Computed values

| Formula | Space group | Theory | Total spin moment [μB/formula unit] |
|---|---|---|---|
| In2 Nb5 | C2/m | DFT-r2SCAN | 0.00 |
| iron monoboride (FeB) | Pm-3m | DFT-PBE | 0.00 |
| BeGeAs2 | I-42d | r²SCAN+rVV10 | 0.00 |
| La2 N4 Si1 Zn1 | I-4 | DFT-HSE06 | 0.00 |